DFT results

| compound | space group | theory | result |
|---|---|---|---|
| Rb₂CuCl₄·2H₂O | P4₂/mnm | DFT-r2SCAN | effective mass of holes in the a–b plane 2.2 m_0; effective hole mass along the crystallographic c axis 2.6 m_0 |
| CdCsSe₃Tb | Cmcm | r2SCAN+rVV10 | hole eff. mass (a direction) 0.34 m_0; effective hole mass along the crystallographic c axis 1.7 m_0; b-axis hole effective mass 3.4 m_0 |
| C₇H₅ClN₄ | P1̄ | r2SCAN+rVV10 | hole effective mass mh* at 3° from [100] 2.1 m_0; hole effective mass at 4 degrees from the direction perpendicular to the ab plane 4.2 m_0; effective hole mass along a direction 4 degrees from the crystallographic b axis 9.1 m_0 |
| GeInO₃ | C2/c | DFT-r2SCAN | effective mass of holes at 5° to the bc-plane normal 2.0 m_0; m* of holes at 5° from the c-axis 3.4 m_0; b-axis hole effective mass 4.2 m_0 |